DFT results

* orthorhombic CdC10N2H8I2 in Cmmm, conduction electrons: HSE06 with spin–orbit coupling Seebeck coefficient α for a doping density of 1e+18/cm³ at room temperature -655 μV/K, Seebeck coefficient α for a doping density of 1e+19/cm³ at room temperature -457 μV/K, Seebeck coefficient α for a doping density of 1e+20/cm³ at room temperature -262 μV/K, Seebeck coefficient α for a doping density of 1e+21/cm³ at room temperature -83 μV/K
* trigonal CuScS2 in P3m1, conduction electrons: r2SCAN with spin–orbit coupling (remark: The undoped crystal's own electrons and holes change the coefficient by 10 μV/K or more up to 10¹⁸ per cm³ at 900 K, and the second set's often at heavier doping and lower temperature too. Those values hang on the gap, and on giving electrons and holes the same relaxation time. r2SCAN usually makes a gap too narrow. HSE06 gives these bands a gap of 1.89 eV) Seebeck coefficient α for a doping density of 1e+18/cm³ at room temperature -594 μV/K, Seebeck coefficient α for a doping density of 1e+19/cm³ at room temperature -396 μV/K, Seebeck coefficient α for a doping density of 1e+20/cm³ at room temperature -206 μV/K, Seebeck coefficient α for a doping density of 1e+21/cm³ at room temperature -69 μV/K
* orthorhombic lithium zinc germanate in Pmn21, p-type carriers: HSE06 with spin–orbit coupling Seebeck coefficient α for a doping density of 1e+18/cm³ at room temperature 714 μV/K, Seebeck coefficient α for a doping density of 1e+19/cm³ at room temperature 516 μV/K, Seebeck coefficient α for a doping density of 1e+20/cm³ at room temperature 324 μV/K, Seebeck coefficient α for a doping density of 1e+21/cm³ at room temperature 158 μV/K
* cubic silver(I) oxide in Pn-3m, p-type carriers: HSE06 with spin–orbit coupling Seebeck coefficient α for a doping density of 1e+18/cm³ at room temperature 439 μV/K, Seebeck coefficient α for a doping density of 1e+19/cm³ at room temperature 249 μV/K, Seebeck coefficient α for a doping density of 1e+20/cm³ at room temperature 107 μV/K, Seebeck coefficient α for a doping density of 1e+21/cm³ at room temperature 67 μV/K